| Formula | Symmetry | Theory | Constant-volume heat capacity at 50 K [J/(mol K)] | Constant-volume heat capacity at 100 K [J/(mol K)] | Constant-volume heat capacity at 200 K [J/(mol K)] | Constant-volume heat capacity at 298 K [J/(mol K)] | Constant-volume heat capacity at 600 K [J/(mol K)] | Constant-volume heat capacity at 1000 K [J/(mol K)] |
|---|---|---|---|---|---|---|---|---|
| AgInF4 | P21/c | DFT (r2SCAN) | 45.0 | 81.0 | 117.0 | 132.0 | 144.6 | 147.6 |
| BaCuScSe3 | Cmcm | DFT (r2SCAN) | 58.2 | 109.2 | 137.4 | 144.0 | 148.2 | 149.4 |
| Nd(HCO2)3 | R3m | DFT (r2SCAN) | 32 | 94 | 150 | 176 | 234 | 274 |
| orthorhombic HfMn$_{2}$O$_{8}$W | Cmmm | r²SCAN+U | 31 | 86 | 174 | 223 | 276 | 290 |
| monoclinic BiLaO$_{4}$ | C2/c | DFT (r2SCAN) | 24.6 | 58.2 | 102.0 | 122.4 | 141.6 | 146.4 |
| Y2TeSe2 | Immm | r²SCAN+rVV10 | 50.0 | 92.0 | 115.0 | 120.0 | 123.5 | 124.5 |
| trigonal IrO$_{6}$SnSr | P$\bar{3}$1c | DFT (r2SCAN) | 33.3 | 75.6 | 135.9 | 171.0 | 207.9 | 217.8 |
| monoclinic MoO$_{6}$Sm$_{2}$ | C2/c | DFT (r2SCAN) | 31.5 | 79.2 | 141.3 | 172.8 | 207.9 | 217.8 |
| Mo3Zn2N | P4132 | DFT (r2SCAN) | 29.4 | 78.0 | 117.0 | 132.0 | 144.6 | 147.6 |
| tetragonal BCuHg$_{2}$Se$_{4}$ | I$\bar{4}$ | DFT (r2SCAN) | 80.0 | 132.0 | 169.6 | 183.2 | 195.2 | 197.6 |
| orthorhombic Ba$_{3}$F$_{10}$Hf | Cmcm | DFT (r2SCAN) | 81 | 172 | 273 | 309 | 339 | 346 |
| orthorhombic Ir$_{3}$Si$_{4}$ | Pnma | DFT (r2SCAN) | 30.8 | 75.6 | 129.5 | 150.5 | 168.0 | 172.2 |